LiMgB4 (space group P6/mmm), spin-orbit: if heavy / r2SCAN with the coupling to phonons / electronic heat capacity coefficient calculated with r2SCAN, after any correction for spin-orbit interaction 5.22 mJ/(mol K²)
Ti4N3Cl2 (space group P-3m1), spin-orbit: if heavy / r2SCAN with the coupling to phonons / electronic heat capacity coefficient calculated with r2SCAN, after any correction for spin-orbit interaction 12.96 mJ/(mol K²)